| Formula | Space group | System | Functional | Remark | Result |
|---|---|---|---|---|---|
| Ba4CaCu3O9 | Pm-3n | - | r²SCAN | - | C_v(50 K) 88 J/(mol K); C_v(100 K) 207 J/(mol K); C_v(200 K) 320 J/(mol K); C_v(298 K) 364 J/(mol K); C_v(600 K) 406 J/(mol K); C_v(1000 K) 416 J/(mol K) |
| Mn2Pd3CuIn2 | R3m | - | r²SCAN | - | formation energy relative to the convex hull 33 meV atom⁻¹; cohesive energy E_c 3.86 eV per atom; DOS(E_F) 0.33 per eV per atom; Sommerfeld parameter γ from the bare DOS at E_F 6.24 mJ/(mol K²); density 9.42 g/cm³ |
| a-Ge50S30Si11Sb9 | - | - | r2SCAN+rVV10 | a learned potential made the glass | S_vib(300 K) 3.90 k_B per atom; zero point energy E_ZP 38.1 meV atom⁻¹ |
| TiOsIn2 | F-43m | - | PBEsol+DMFT | - | Sommerfeld coefficient γ 0.836 mJ/(mol K²) |
| KAu5 | P6/mmm | element: Au | PBEsol, harmonic | - | edge ratio ν_high/ν_low of the lowest-frequency vibrational band gap calculated with PBEsol (1 if no gap opens) 1; zero-point vibrational energy calculated with PBEsol 18.2 meV atom⁻¹; S_vib (298 K, PBEsol) 279.0 J/(mol K); phonon band centre of the Au sublattice (DFT-PBEsol) 92 cm^-1; PBEsol average force constant of gold 120 N/m; PBEsol rms displacement of Au along one axis at 0 K 0.0341 Å |
| Pd7Pt5 | C2/m | - | r²SCAN | - | formation energy relative to the convex hull 56 meV atom⁻¹; cohesive energy E_c 4.74 eV per atom; DOS(E_F) 1.38 per eV per atom; Sommerfeld parameter γ from the bare DOS at E_F 39.0 mJ/(mol K²); density 15.64 g/cm³; formation energy per atom including spin-orbit coupling 0.018 eV per atom |
| Y2ZrP3 | I4/mmm | - | GGA-PBEsol | - | lowest zone-center optical phonon frequency (negative if imaginary) 103.5 cm^-1; orientation-averaged linear thermal expansion coefficient α_L(300 K) 8.668 ppm/°C; overall Grueneisen parameter (T = 300 K) 1.522; molar heat capacity at constant pressure and 300 K 137.82 J/(mol K); entropy S at T = 298.15 K 166.80 J/(mol K) |
| ZrNiIrIn | F-43m | - | r²SCAN | - | formation energy relative to the convex hull 29 meV atom⁻¹; cohesive energy E_c 5.54 eV per atom; DOS(E_F) 0.16 per eV per atom; Sommerfeld parameter γ from the bare DOS at E_F 1.52 mJ/(mol K²); density 11.49 g/cm³; formation energy per atom including spin-orbit coupling -0.564 eV per atom |
| Sc2V2SiGe | I4mm | - | PBEsol+DMFT | - | Sommerfeld coefficient γ 23.154 mJ/(mol K²) |
| a-Te74Ge20Se6 | - | - | r2SCAN+rVV10 | a learned potential made the glass | S_vib(300 K) 5.81 k_B per atom; zero point energy E_ZP 19.7 meV atom⁻¹ |
| ZnNiP4O12 | C2/c | - | r2SCAN+U | - | C_v(50 K) 41 J/(mol K); C_v(100 K) 113 J/(mol K); C_v(200 K) 220 J/(mol K); C_v(298 K) 284 J/(mol K); C_v(600 K) 382 J/(mol K); C_v(1000 K) 419 J/(mol K) |
| ordered CoGa0.8Al0.2 | P4/mmm | (101) facet, d_slab = 8.3 Å | PBEsol+DMFT | - | Sommerfeld coefficient γ 9.160 mJ/(mol K²) |
| Hf2IrPt5 | Pbam | - | r²SCAN | - | formation energy relative to the convex hull 7 meV atom⁻¹; cohesive energy E_c 7.13 eV per atom; DOS(E_F) 0.41 per eV per atom; Sommerfeld parameter γ from the bare DOS at E_F 7.68 mJ/(mol K²); density 19.87 g/cm³; formation energy per atom including spin-orbit coupling -1.070 eV per atom |
| Mg3Ga3Al | C2/m | - | r²SCAN | - | formation energy relative to the convex hull 39 meV atom⁻¹; cohesive energy E_c 2.57 eV per atom; DOS(E_F) 0.27 per eV per atom; Sommerfeld parameter γ from the bare DOS at E_F 4.48 mJ/(mol K²); density 3.78 g/cm³ |
| CeEuF6 | Amm2 | - | r²SCAN | - | formation energy relative to the convex hull 0.0 meV atom⁻¹; cohesive energy E_c 5.67 eV per atom; DOS(E_F) 1.28 per eV per atom; Sommerfeld parameter γ from the bare DOS at E_F 24.16 mJ/(mol K²); density 6.35 g/cm³ |
| Ba6AgP | P-31c | - | r²SCAN | - | formation energy relative to the convex hull 41 meV atom⁻¹; cohesive energy E_c 2.73 eV per atom; DOS(E_F) 0.65 per eV per atom; Sommerfeld parameter γ from the bare DOS at E_F 12.32 mJ/(mol K²); density 3.66 g/cm³ |
| MnPdAl2 | P4/mmm | - | r²SCAN | - | formation energy relative to the convex hull 52 meV atom⁻¹; cohesive energy E_c 4.20 eV per atom; DOS(E_F) 0.41 per eV per atom; Sommerfeld parameter γ from the bare DOS at E_F 3.84 mJ/(mol K²); density 6.32 g/cm³ |
| Ba2LaCu3O7 | P4mm | - | r²SCAN | - | formation energy relative to the convex hull 52 meV atom⁻¹; cohesive energy E_c 5.02 eV per atom; DOS(E_F) 0.10 per eV per atom; Sommerfeld parameter γ from the bare DOS at E_F 2.9 mJ/(mol K²); density 6.62 g/cm³ |
| V3Zn6Al2Ga | C2/m | (001) in-plane biaxial strain of -2.25% | PBEsol+DMFT | - | Sommerfeld coefficient γ 13.06 mJ/(mol K²) |
| TaTi2Fe3Co3Si3 | Imm2 | - | PBEsol+DMFT | - | Sommerfeld coefficient γ 80.36 mJ/(mol K²) |
| In3SbSe2 | I4/mmm | - | r2SCAN+rVV10 | - | formation energy relative to the convex hull 64 meV atom⁻¹; cohesive energy E_c 3.13 eV per atom; DOS(E_F) 0.30 per eV per atom; Sommerfeld parameter γ from the bare DOS at E_F 4.26 mJ/(mol K²); density 6.73 g/cm³; formation energy per atom including spin-orbit coupling -0.437 eV per atom |
| Sr2CuO2Cl | R-3m | - | r²SCAN | - | lowest zone-center optical phonon frequency (negative if imaginary) 59.57 cm^-1; orientation-averaged linear thermal expansion coefficient α_L(300 K) 11.12 ppm/°C; overall Grueneisen parameter (T = 300 K) 1.099; molar heat capacity at constant pressure and 300 K 132.54 J/(mol K); entropy S at T = 298.15 K 181.92 J/(mol K) |
| AgMn7O12 | Im-3 | - | r2SCAN+U | - | formation energy relative to the convex hull 33 meV atom⁻¹; DOS(E_F) 0.19 per eV per atom; Sommerfeld parameter γ from the bare DOS at E_F 9.2 mJ/(mol K²); density 5.73 g/cm³ |
| HfSiOTe3 | Cmmm | - | r2SCAN, harmonic | - | upper bound over lower bound of the lowest forbidden phonon frequency range (DFT-r2SCAN, 1 if there is none) 1.36; zero-point energy (r2SCAN) 34.1 meV atom⁻¹; entropy of lattice vibrations at 298 K at the r2SCAN level 220.2 J/(mol K) |